Simulation summary

Crystal  Symmetry  Case  Method  Result  measured
Rb2Hg2PdBr2Cl6  C2/m  -  r2SCAN+rVV10  energy above hull 0.0 meV/atom; cohesive energy 2.66 eV/atom; density 4.82 g/cm³; formation energy with spin-orbit coupling -1.241 eV/atom  -
Au8Si  I4/mmm  -  r2SCAN  states at the Fermi level 0.33 per eV per atom  -
Ca2In6O12Ra  P-6  -  HSE06  computed band gap 3.52 eV  -
monoclinic AlGaO3  -  gap: G0W0  the Bethe-Salpeter equation (on r2SCAN's bands)  binding energy of the lowest singlet exciton by the Bethe-Salpeter equation 0.426 eV; height of the first bright exciton above the lowest singlet 0.000 meV; separation of the lowest singlet from the first that isn't dark 0.000 meV; total oscillator strength of the first bright exciton 0.84 per nm³; best-polarised oscillator strength of the first bright exciton 2.5 per nm³  -
S2Zr  R-3m  -  rVV10  lowest optical phonon at the zone centre (negative if imaginary) 139.6 cm⁻¹; mean lattice thermal conductivity at 300 K 8.415 W/(m K); lattice thermal conductivity across the c axis at 300 K 11.42 W/(m K); mean lattice thermal conductivity at 300 K with a single isotope of each element 8.517 W/(m K)  S2Zr (P-3m1): thermal conductivity 2.22 W/(m K)
Sc2MgCu3  P-3m1  -  r2SCAN  shear modulus 42.9 GPa; Young's modulus 111 GPa; Poisson ratio 0.29; density 5.16 g/cm³; hydrostatic bulk modulus 89.3 GPa; universal anisotropy index 0.41  -
scheelite-type NaLaMo2O8  I-4  -  r2SCAN  mean Bader basin volume (Na) 8.6 Å³; mean Bader basin volume (La) 17.8 Å³; mean Bader basin volume (Mo) 9.9 Å³; mean Bader basin volume (O) 14.9 Å³  -
Pd5SnTe  P4/mmm  -  r2SCAN  plasma frequency 4.88 eV; rms Fermi velocity 5.28 ×10⁵ m/s; resistivity times mean free path 11.5 ×10⁻¹⁶ Ω m²; lowest plasma frequency 4.86 eV; highest plasma frequency 4.91 eV; resistivity times mean free path along best axis 11.1 ×10⁻¹⁶ Ω m²  -
CdHg2Se6Zn3  P3m1  -  r2SCAN  lowest optical phonon at the zone centre (negative if imaginary) 15.69 cm⁻¹  -
FeNi5  C2/m  -  r2SCAN  energy of formation -0.05 eV per atom  -
Au3Ga2Y  C2/m  -  r2SCAN  mean Bader basin volume (Y) 16.4 Å³; mean Bader basin volume (Au) 23.3 Å³; mean Bader basin volume (Ga) 14.7 Å³  -
CuAu-ordered GaAs0.5P0.5  P-4m2  vacant Ga site  r2SCAN with HSE06 band edges  emission width at 300 K (hole capture at charge -3) 0.23 eV  -